First-principles data

Compound & Symmetry & Method & Result \\
\hline
trigonal FeTa2 & P-3m1 & r2SCAN & Fe-projected spin moment magnitude from a calculation with spin-orbit coupling 1.99 Bohr magnetons \\
CsAuUS3 & Cmcm & r2SCAN+rVV10 & U-projected spin moment magnitude from a calculation with spin-orbit coupling 1.82 Bohr magnetons; net spin moment with SOC 1.91 μB per formula unit \\